| Formula | Space group | Theory | Lattice thermal conductivity in r2SCAN at 300 K in the best direction [W/(m K)] |
|---|---|---|---|
| rhombohedral HfMgO3 | R3c | r²SCAN | 13.54 |